Computed values

With r2SCAN meta-GGA, we obtain for KP2Rh2 [I4/mmm] a bulk modulus K of 61 GPa.